Simulation summary

Lu4SiCCl4 [P2/m] was studied in rev-vdW-DF2, where its energy of mixing from Lu2CCl2 and Lu2SiCl2 in the R-3m structure equals 52.26 meV/atom.